Calculated properties

Q: What does r²SCAN give for IrPd2Ag in P4/mmm?
A: The bulk modulus is 184 GPa.

Q: What does r²SCAN give for Ba2MgAg6Ga in R-3m?
A: The states at the Fermi level per eV per atom of its element (Ba 5d) is 0.95, the states at the Fermi level per eV per atom of its element (Ag 4d) is 0.043, the states at the Fermi level per eV per atom of its element (Ga 4s) is 0.082 and the states at the Fermi level per eV per atom of its element (Ga 4p) is 0.51.